compound	space group	method	result
YAsS	P4/nmm, #129	r2SCAN	unscreened plasma energy of free electrons 5.29 eV; least unscreened plasma energy over polarisations 0.38 eV; lowest plasmon 18.06 eV; plasmonic quality −ε1/ε2 at 633 nm 0.54; sunlight absorbed by an opaque piece 45 %
Sc5BeAl4	P4/mmm, #123	r2SCAN	unscreened plasma energy of free electrons 3.11 eV; least unscreened plasma energy over polarisations 2.45 eV; lowest plasmon 14.55 eV; sunlight absorbed by an opaque piece 45 %; daylight through a 10 nm film 19 %; width of hyperbolic range 0.00 eV
Y4NiS3	P2/c, #13	r2SCAN	unscreened plasma energy of free electrons 1.93 eV; least unscreened plasma energy over polarisations 1.65 eV; lowest plasmon 16.73 eV; sunlight absorbed by an opaque piece 56 %; daylight through a 10 nm film 49 %; width of hyperbolic range 0.00 eV
Ba2Pt4GaSn3	P-4m2, #115	r2SCAN	unscreened plasma energy of free electrons 4.09 eV; least unscreened plasma energy over polarisations 2.99 eV; lowest plasmon 11.75 eV; plasmonic quality −ε1/ε2 at 633 nm 0.61; sunlight absorbed by an opaque piece 37 %; daylight through a 10 nm film 36 %
HgAs2	C2/m, #12	r2SCAN+rVV10	unscreened plasma energy of free electrons 2.43 eV; least unscreened plasma energy over polarisations 1.86 eV; lowest plasmon 15.28 eV; sunlight absorbed by an opaque piece 52 %; daylight through a 10 nm film 22 %; width of hyperbolic range 0.00 eV
Pd2PtAgAu4	P4/mmm, #123	r2SCAN	unscreened plasma energy of free electrons 6.30 eV; least unscreened plasma energy over polarisations 5.90 eV; lowest plasmon 22.27 eV; plasmonic quality −ε1/ε2 at 633 nm 0.59; sunlight absorbed by an opaque piece 34 %; daylight through a 10 nm film 32 %
Sc2Ni12P7	P-6, #174	r2SCAN	unscreened plasma energy of free electrons 1.80 eV; least unscreened plasma energy over polarisations 1.19 eV; lowest plasmon 20.56 eV; sunlight absorbed by an opaque piece 46 %; daylight through a 10 nm film 31 %; width of hyperbolic range 0.00 eV
Mg12PdIn3	P4/mmm, #123	r2SCAN	unscreened plasma energy of free electrons 6.39 eV; least unscreened plasma energy over polarisations 5.89 eV; lowest plasmon 11.62 eV; plasmonic quality −ε1/ε2 at 633 nm 1.9; sunlight absorbed by an opaque piece 17 %; daylight through a 10 nm film 22 %
Ta6W	R-3, #148	r2SCAN	unscreened plasma energy of free electrons 6.86 eV; least unscreened plasma energy over polarisations 6.69 eV; lowest plasmon 22.57 eV; plasmonic quality −ε1/ε2 at 633 nm 0.10; sunlight absorbed by an opaque piece 33 %; daylight through a 10 nm film 34 %
Ti6CuSe2	P-62m, #189	r2SCAN	unscreened plasma energy of free electrons 2.27 eV; least unscreened plasma energy over polarisations 1.17 eV; lowest plasmon 11.24 eV; plasmonic quality −ε1/ε2 at 633 nm 0.06; sunlight absorbed by an opaque piece 42 %; daylight through a 10 nm film 22 %
BaMg6In4	P-6m2, #187	r2SCAN	unscreened plasma energy of free electrons 3.77 eV; least unscreened plasma energy over polarisations 3.58 eV; lowest plasmon 10.95 eV; plasmonic quality −ε1/ε2 at 633 nm 0.40; sunlight absorbed by an opaque piece 32 %; daylight through a 10 nm film 14 %
Y2Cu3AlGe4	P-4m2, #115	r2SCAN	unscreened plasma energy of free electrons 2.87 eV; least unscreened plasma energy over polarisations 1.50 eV; lowest plasmon 15.43 eV; sunlight absorbed by an opaque piece 43 %; daylight through a 10 nm film 20 %; width of hyperbolic range 0.00 eV
Sr4Mg3Ga	P4/mmm, #123	r2SCAN	unscreened plasma energy of free electrons 3.95 eV; least unscreened plasma energy over polarisations 3.59 eV; lowest plasmon 9.69 eV; plasmonic quality −ε1/ε2 at 633 nm 0.42; sunlight absorbed by an opaque piece 34 %; daylight through a 10 nm film 38 %
Hf5ZnIn4	P4/mmm, #123	r2SCAN	unscreened plasma energy of free electrons 4.45 eV; least unscreened plasma energy over polarisations 2.72 eV; lowest plasmon 14.03 eV; sunlight absorbed by an opaque piece 46 %; daylight through a 10 nm film 27 %; width of hyperbolic range 0.00 eV
NdAuAl	Pnma, #62	r2SCAN	unscreened plasma energy of free electrons 3.21 eV; least unscreened plasma energy over polarisations 2.83 eV; lowest plasmon 13.07 eV; plasmonic quality −ε1/ε2 at 633 nm 0.20; sunlight absorbed by an opaque piece 43 %; daylight through a 10 nm film 33 %
Pt2AuIn2	Immm	r2SCAN	unscreened plasma energy of free electrons 6.30 eV; least unscreened plasma energy over polarisations 6.18 eV; lowest plasmon 11.22 eV; plasmonic quality −ε1/ε2 at 633 nm 0.14; sunlight absorbed by an opaque piece 34 %; daylight through a 10 nm film 31 %
SmZn2Al2	I4/mmm, #139	r2SCAN	unscreened plasma energy of free electrons 4.89 eV; least unscreened plasma energy over polarisations 3.79 eV; lowest plasmon 13.87 eV; sunlight absorbed by an opaque piece 40 %; daylight through a 10 nm film 19 %; width of hyperbolic range 0.00 eV
YbZn11	I4_1/amd, #141	r2SCAN	unscreened plasma energy of free electrons 3.90 eV; least unscreened plasma energy over polarisations 3.51 eV; lowest plasmon 12.04 eV; plasmonic quality −ε1/ε2 at 633 nm 0.19; sunlight absorbed by an opaque piece 30 %; daylight through a 10 nm film 8 %
VSiTe	P4/nmm, #129	r2SCAN+rVV10	unscreened plasma energy of free electrons 2.31 eV; lowest plasmon 18.79 eV; sunlight absorbed by an opaque piece 55 %; daylight through a 10 nm film 28 %; mean interband ε2 from 800 to 2500 nm 13
Pt3Sn4	R-3m, #166	r2SCAN	unscreened plasma energy of free electrons 6.09 eV; least unscreened plasma energy over polarisations 4.61 eV; lowest plasmon 14.83 eV; plasmonic quality −ε1/ε2 at 633 nm 0.18; sunlight absorbed by an opaque piece 37 %; daylight through a 10 nm film 27 %
alpha-Ta5Si3	-	r2SCAN	unscreened plasma energy of free electrons 4.01 eV; least unscreened plasma energy over polarisations 3.95 eV; lowest plasmon 21.42 eV; sunlight absorbed by an opaque piece 43 %; daylight through a 10 nm film 24 %; width of hyperbolic range 0.00 eV
PdAgAu4	C2/m, #12	r2SCAN	unscreened plasma energy of free electrons 7.37 eV; least unscreened plasma energy over polarisations 6.82 eV; plasmonic quality −ε1/ε2 at 633 nm 0.77; sunlight absorbed by an opaque piece 28 %; daylight through a 10 nm film 35 %; width of hyperbolic range 0.00 eV
YMgZnAl	F-43m, #216	r2SCAN	unscreened plasma energy of free electrons 4.25 eV; lowest plasmon 13.16 eV; sunlight absorbed by an opaque piece 38 %; daylight through a 10 nm film 18 %; mean interband ε2 from 800 to 2500 nm 48
NiRh2B2	C2/c	r2SCAN	unscreened plasma energy of free electrons 3.76 eV; least unscreened plasma energy over polarisations 3.20 eV; lowest plasmon 22.26 eV; sunlight absorbed by an opaque piece 43 %; daylight through a 10 nm film 22 %; width of hyperbolic range 0.00 eV